According to r2SCAN, Al2CoTa3C (Fd-3m, No. 227) has a free-carrier plasma frequency of 2.4 eV, a Fermi velocity v_F (rms) of 0.30 ×10⁶ m/s, a logarithmic average phonon frequency ω_log of 20 meV, a root-mean-square phonon energy ħω_2 weighted by electron–phonon coupling of 32 meV, an EPC constant λ × second moment of the phonon energy ⟨ω²⟩ of 270 meV² and an energy below which phonons contribute 50% of the EPC constant λ of 17 meV. According to HSE06, Pt2LaGe2 (I4/mmm, No. 139) has a volume of 20 Å3/atom. According to PBEsol, a (112) slab of Sn7Pt4Mg (I-42m, No. 121) has a surface energy of 0.7 J/m^2. According to r2SCAN, Ag2Hg5V (I4/mmm, No. 139) has a magnetization M of 0.4 μB/atom.